Calculated properties

Q: What does MACE-MPA-0+D3(BJ) (machine-learned potential) give for Al1 Bi1 Li1 O6 Ta1 [P4mm, tetragonal]?
A: The volume of the unit cell is 118.8 Å³ and the number of atoms in the cell is 10.

Q: What does r2SCAN give for C1 Mo1 W1 [R3m, rhombohedral]?
A: The volume of the unit cell (hexagonal axes) is 111.7 Å³ and the number of formula units Z is 3.

Task: estimate the r2SCAN result for Ga2 Hg1 Lu1 Zr1 [Pmc2_1, orthorhombic].
Answer: volume of the unit cell 199.8 Å³ and number of atoms in the cell 10

Task: estimate the HSE03 result for Hf1 Si1 Ti1 [I4/mmm, tetragonal].
Answer: volume of the unit cell 205.4 Å³, number of formula units Z 4 and volume per atom 17.12 Å³

Q: What does r2SCAN+rVV10 give for Br6 Hf1 Tl2 [P4/mnc, tetragonal]?
A: The volume of the unit cell is 564.8 Å³ and the number of formula units Z is 2.

Task: estimate the r2SCAN result for C1 N1 Ta1 V1 [Cm, monoclinic].
Answer: volume of the unit cell 160.8 Å³ and number of atoms in the cell 16

Task: estimate the MACE-MPA-0 (machine-learned potential) result for Ag2 Au2 Ba1 Mg4 Sr1 [Amm2, orthorhombic].
Answer: volume of the unit cell 512.3 Å³, number of atoms in the cell 20 and volume per atom 25.61 Å³

Task: estimate the SevenNet-0 (machine-learned potential) result for Sr2CdSb2 [Cmc21].
Answer: volume of the unit cell 686.9 Å³ and number of atoms in the cell 20

Q: What does r2SCAN+U give for Cr3 F9 K2 [Cmmm, orthorhombic]?
A: The volume of the unit cell (28 atoms) is 397.6 Å³.

Q: What does PBEsol give for Al1 N2 Sc1 [P-6m2, hexagonal]?
A: The volume of the unit cell (4 atoms) is 46.35 Å³.

Task: estimate the PBEsol result for C1 V3 [Cmcm, orthorhombic].
Answer: volume of the unit cell (Z = 4) 168.2 Å³ and volume per atom 10.51 Å³

Q: What does r2SCAN+rVV10 give for Ga1 In3 Rh4 [P4/mmm, tetragonal]?
A: The volume of the unit cell is 124.3 Å³, the number of atoms in the cell is 8 and the volume per atom is 15.54 Å³.

Q: What does r2SCANh give for O48 Si1 Sn8 Ti15 [C2, monoclinic]?
A: The volume of the unit cell (144 atoms) is 1519 Å³.

Task: estimate the LDA result for CaTiCl6 [R-3].
Answer: volume of the unit cell (hexagonal axes, 24 atoms) 539.3 Å³ and volume per atom 22.47 Å³

Task: estimate the PBEsol result for Ir1 Mn1 Sc1 [Imma, orthorhombic].
Answer: volume of the unit cell 182.6 Å³ and number of formula units Z 4

Q: What does PBEsol give for F1 N1 Sr2 [R-3m, rhombohedral]?
A: The volume of the unit cell (hexagonal axes, Z = 3) is 221.3 Å³.

Q: What does r2SCAN+rVV10 give for Cu1 Lu1 N1 O1 [P4/mmm, tetragonal]?
A: The volume of the unit cell is 46.00 Å³ and the number of atoms in the cell is 4.

Q: What does r2SCAN give for Ba3 O9 Te2 [P6_3/mmc, hexagonal]?
A: The volume of the unit cell is 429.8 Å³ and the number of formula units Z is 2.

Task: estimate the PET-MAD-S 1.6 (machine-learned potential) result for Hf1 O8 Pb3 [Immm, orthorhombic].
Answer: volume of the unit cell 328.2 Å³ and number of formula units Z 2

Task: estimate the SevenNet-l3i5 (machine-learned potential) result for O6 Pb2 Sn1 Zr1 [Pm, monoclinic].
Answer: volume of the unit cell 148.1 Å³ and number of atoms in the cell 10

Q: What does r2SCAN give for Cu1 In1 S4 Si1 [I-4, tetragonal]?
A: The volume of the unit cell is 305.2 Å³, the number of formula units Z is 2 and the volume per atom is 21.80 Å³.

Q: What does LDA give for Mo1 S2 Se2 W1 [Cm, monoclinic]?
A: The volume of the unit cell is 220.2 Å³ and the number of formula units Z is 2.

Task: estimate the r2SCAN+rVV10 result for KAgCuF6 [C2/c].
Answer: volume of the unit cell 506.9 Å³ and number of atoms in the cell 36

Q: What does r2SCAN give for As1 Cs1 Na2 [Fm-3m, cubic]?
A: The volume of the unit cell (16 atoms) is 456.2 Å³.